When Sc2In in No. 194 is calculated with r2SCAN meta-GGA, the cell volume (Z = 2) is 138.1 Å³.

We ran HSE06+D3 on Na2LaBiTe4 in No. 12 and found that its unit cell volume (16 atoms) is 499.0 Å³ and its volume per atom is 31.19 Å³.

When K2CuGa3Se6 in No. 15 is calculated with HSE06+D3, the unit cell volume is 2405 Å³ and the number of formula units Z is 8.

When SnPS3 in R-3 is calculated with r2SCAN+rVV10, the volume of the conventional unit cell (hexagonal axes, Z = 6) is 719.4 Å³.

We ran EAM (force field) on PtPd2Al in No. 69 (remark: doubtful) and found that its volume of the conventional unit cell is 476.6 Å³ and its number of formula units Z is 8.

When manganese dioxide in No. 62 is calculated with r2SCAN+U, the cell volume V (Z = 8) is 249.4 Å³ and the volume per atom is 10.39 Å³.

We ran r2SCAN meta-GGA on VW2C3 in No. 194 and found that its conventional cell volume (12 atoms) is 118.8 Å³.

We ran r2SCAN meta-GGA on TaNbW8Mo2 in No. 8 and found that its volume of the unit cell is 387.3 Å³, its number of formula units Z is 2 and its volume per atom is 16.14 Å³.

When Tl2Hg3Te4 in C2/c is calculated with r2SCAN+rVV10, the unit cell volume (36 atoms) is 1159 Å³ and the volume per atom is 32.19 Å³.

We ran DFT (PBEsol) on 3R-calcium disilicide in No. 166 and found that its conventional cell volume (hexagonal axes, 9 atoms) is 196.9 Å³.

When Fe2Cr3O12 in No. 14 is calculated with r2SCAN meta-GGA (remark: not the ground state), the cell volume (Z = 4) is 969.6 Å³.

When AgP4Br in No. 4 is calculated with r2SCAN meta-GGA, the unit cell volume is 276.1 Å³, the number of formula units Z is 2 and the volume per atom is 23.01 Å³.